DFT results

When orthorhombic Cu₃Sn (001) on top of cubic NaBr (100) is calculated with r2SCAN+rVV10 with HSE06 band edges (remark: this method failed a lab check: a barrier's change between two metals on one substrate), the electron barrier height is 2.36 eV and the hole barrier height is 2.98 eV.
We ran r²SCAN on Sr₃Mn₂O₅ in Cmmm, No. 65 and found that its volume per atom is 14.1 Å3/atom.